Ta2NbPt8 (C2/m) by r²SCAN => Drude plasma energy ħΩ_p 2.56 eV, Fermi velocity vF (rms) 3.22 ×10⁵ m/s, figure of merit ρ0λ 26.6 ×10⁻¹⁶ Ω m², ωp,min 2.13 eV, max. plasma freq. 3.23 eV, ρ × λ (best axis) 16.9 ×10⁻¹⁶ Ω m²
MnFe2B2 (Cmmm, no. 65), (101)-oriented surface by r²SCAN => work function 4.7 eV
C18H18O2 (P-1) by r2SCAN+rVV10 => average volume of carbon atoms by Bader partitioning 10.4 Å3, average volume of hydrogen atoms by Bader partitioning 6.5 Å3, average volume of oxygen atoms by Bader partitioning 16.6 Å3
MnFe2Sn (P4/mmm) by OFR2 => density of electronic states g(E) within roughly 0.4 eV on either side of the Fermi level 0.904 states/eV per atom, spin polarisation of the electronic states near the Fermi level 0.16 %, largest local magnetic moment (spin contribution) 3.001 μ_B
Pb2CdI6 (P-31m, no. 162), 2D form, 1 layer by rev-vdW-DF2 => cleavage energy 0.2 J m⁻²
metanatrolite (Na2Al2Si3O10) (C2, no. 5) by r²SCAN => modulus of rigidity 32.3 GPa, elastic modulus (E) 77.9 GPa, Poisson ratio 0.21, crystallographic density Dx 2.69 g/cm³, modulus of hydrostatic compression 43.4 GPa, A^U 0.57
HfH2Po (R3m, no. 160) by r2SCAN shifted to the HSE06 gap + spin-orbit coupling => calculated E_onset − Eg 0.39 eV, threshold energy for direct absorption of 10 per micrometer 1.03 eV, direct-transition absorption coefficient α(589 nm) 38 per μm, ideal solar conversion efficiency of a 0.5 micron thick PV cell without phonon-assisted absorption 4.1 %
NaCO2Cl (C2/m) by r²SCAN => Vzz(Na) 1.02 ×10²¹ V/m², asymmetry parameter η of the Na EFG tensor 0.23, Na quadrupolar coupling magnitude 2.57 MHz, highest pure quadrupole resonance frequency of sodium 1.30 MHz, Vzz(C) -3.62 ×10²¹ V/m², asymmetry parameter η of the C EFG tensor 0.05